Simulation summary

Q: What does DFT (r2SCAN) give for Ti₁₇Ta₃PtAu₁₁C₁₆ [Cm]?
A: The magnetic moment is 0.00 μB per formula unit.

Task: estimate the r2SCAN+rVV10 result for FeHf₄S₈ [F4̄3m].
Answer: magnetic moment 0.00 μB/formula unit

Q: What does DFT (r2SCAN) give for löllingite (iron diarsenide)?
A: The net magnetic moment is 0.00 μB per formula unit.

Q: What does hybrid DFT (HSE06) give for Li₂ScMgPbBi [R3m]?
A: The total magnetic moment is 0.00 μB/formula unit.